When TlFeBr2F (P4/mmm, tetragonal) is calculated with r2SCAN+U shifted to the HSE06 gap, the static index of refraction (electronic only) is 2.15, the ε∞ is 4.60, the n(589 nm) is 2.24, the double refraction at long wavelengths is 0.095, the Δn at 589 nm is 0.104 and the direct absorption edge (α = 1 μm⁻¹) is 3.31 eV.